KMg6(P3O10)(P2O7)2 (P21/m) by r2SCAN meta-GGA => volume of the unit cell (76 atoms) 846.6 Å³
scandium cobalt antimonide ScCoSb (#62) by r2SCAN meta-GGA => volume of the unit cell 216.2 Å³, number of formula units Z 4, volume per atom 18.02 Å³
CH8N3O3P (P21) by r²SCAN+rVV10 => volume of the unit cell (32 atoms) 284.5 Å³
magnesium beryllium telluride MgBe3Te4 (#26) by r²SCAN+rVV10 => volume of the unit cell 399.8 Å³, number of atoms in the cell 16
SnSe (P41212) by r2SCAN meta-GGA => volume of the unit cell 443.4 Å³, number of atoms in the cell 16
NiPt3Au4 (R-3m) by r2SCAN meta-GGA => volume of the unit cell (hexagonal axes) 381.3 Å³, number of formula units Z 3, volume per atom 15.89 Å³
beryllium zinc sulfide BeZnS2 (#156) by DFT (PBEsol) => volume of the unit cell 66.74 Å³, number of formula units Z 1
HfTi5Fe4Ni2 (I4/mmm) by r2SCAN meta-GGA => volume of the unit cell 320.0 Å³, number of atoms in the cell 24, volume per atom 13.33 Å³
strontium barium sulfide Sr4BaS5 (#87) by PET-MAD-S 1.6 (machine-learned potential) => volume of the unit cell 575.5 Å³, number of formula units Z 2
CoRh3P4S4 (R3) by PET-OMat-S (machine-learned potential) => volume of the unit cell (hexagonal axes) 531.0 Å³, number of formula units Z 3
calcium molybdenum oxide Ca2Mo3O8 (#186) by r2SCAN meta-GGA => volume of the unit cell 326.8 Å³, number of atoms in the cell 26, volume per atom 12.57 Å³
N3SeS4Cl5 (#14) by r²SCAN+rVV10 => volume of the unit cell (52 atoms) 1167 Å³, volume per atom 22.45 Å³